Calculations on LiBa2Fe2N3 [No. 15] with DFT (r2SCAN) yield a mean density of states in a window of roughly ±0.4 eV centred on EF of 0.152 states/eV per atom and a maximum site-projected spin moment of 2.487 μ_B.